Simulation summary

With DFT-r2SCAN, we obtain for Ru2Y2Zn in Immm a unit-cell volume of 199.1 Å³, a number of atoms in the cell of 10 and a volume per atom of 19.91 Å³.
With PET-OMat-S (machine-learned potential), we obtain for Ta2C in Pbcn a unit-cell volume (Z = 4) of 167.5 Å³ and a volume per atom of 13.96 Å³.